First-principles data

r2SCAN meta-GGA run on Sm3WO6(BO3) [P63] (remark: 4f moments left out) finished: total magnetic moment = 0.00 μB per formula unit
HSE06 hybrid DFT run on Ni6PtPd [Cm] (remark: another spin order may be lower) finished: total magnetic moment per formula unit = 6.54 μB
r2SCAN meta-GGA run on Ni2BiSb [P-6m2] finished: total spin moment = 0.00 μB/formula unit
r2SCAN meta-GGA run on Ga3BO6 [Pnma] finished: net moment = 0.00 μB/formula unit
r2SCAN meta-GGA run on V3Fe5H [P4/mmm] finished: total spin moment = 10.90 μB per formula unit
r2SCAN meta-GGA run on Pd4HgZn2Bi [I4/mmm] finished: magnetic moment = 0.00 μB/formula unit
r2SCAN meta-GGA run on HfAgAu [I4mm] finished: net magnetic moment = 0.30 μB/formula unit
r2SCAN+rVV10 run on LiBiSe2 [Fd-3m] finished: magnetic moment = 0.00 μB per formula unit
DFT-LDA run on PtCo2Rh3Al6 [Cmmm] finished: magnetic moment = 0.00 μB/formula unit
r2SCAN meta-GGA run on Fe4Pd5Ag [P4/mmm] finished: magnetic moment = 14.28 μB per formula unit
GGA-PBE run on Sc2Zn3Al [R-3m] finished: magnetic moment = 0.00 μB per formula unit
rMS-RPBEl run on VAu4 [C2/m] finished: total magnetic moment = 0.00 μB/formula unit
r2SCAN meta-GGA run on Na4CeIn3S8 [R-3m] finished: total spin moment = 0.98 μB/formula unit
r2SCAN+rVV10 run on Ge3MoN4 [P-1] finished: magnetic moment = 0.00 μB/formula unit
r2SCAN+rVV10 run on Ga4GeSb2Se [I-42m] finished: magnetic moment = 0.00 μB/formula unit
r2SCAN meta-GGA run on Y2Si3O3N4 [P-421m] finished: magnetic moment = 0.00 μB per formula unit
r2SCAN meta-GGA run on TiCrB2 [Pmc2_1] finished: net moment per formula unit = 0.00 μB
vdW-DF-C09 run on double perovskite La2ZnIrO6 finished: net magnetic moment = 0.91 μB/formula unit
rev-vdW-DF2 run on VPdTe4 [Cm] (remark: other calculations of this phase find no net moment) finished: magnetic moment per formula unit = 0.79 μB
r2SCAN+U run on NiHfO3 [R-3] finished: total spin moment per formula unit = 0.00 μB
r2SCAN meta-GGA run on GdCoC [P4_2/mmc] finished: total magnetic moment = 0.00 μB per formula unit
r2SCAN meta-GGA run on TlCuZrS3 [Cmcm] finished: magnetic moment = 0.00 μB per formula unit
GGA-PBEsol run on K2LiVO4 [P2_1/c] finished: total magnetic moment = 0.00 μB/formula unit
r2SCAN meta-GGA run on Al2Ir2O7 [I-4m2] (remark: the magnetic order is undecided) finished: magnetic moment per formula unit = 2.00 μB